formula, space group, method, result
Al3B3As4Sb2, P3m1, AM05, cell volume (Z = 1) 236.9 Å³
Ti3Mn, Immm, r2SCAN meta-GGA, cell volume V 121.2 Å³; number of atoms in the cell 8; volume per atom 15.14 Å³
Ru2Si, Fm-3m, DFT (PBEsol), cell volume V (12 atoms) 172.8 Å³; volume per atom 14.40 Å³
ordered Mg0.4Zn0.6O, R3m, PET-OMat-S (machine-learned potential), unit cell volume (hexagonal axes) 370.3 Å³; number of atoms in the cell 30; volume per atom 12.34 Å³
thallium cobalt trichloride, Pm-3m, r²SCAN+U, volume of the conventional unit cell (5 atoms) 117.6 Å³; volume per atom 23.52 Å³
Cs2SrCaI2Br4, I4/mmm, M06-SX, unit-cell volume 865.0 Å³; number of formula units Z 2
mitscherlichite (K2CuCl4·2H2O), -, r²SCAN+rVV10, cell volume V 420.4 Å³; number of formula units Z 2; volume per atom 16.17 Å³
barium metasilicate, P212121, r2SCAN meta-GGA, unit-cell volume 321.5 Å³; number of formula units Z 4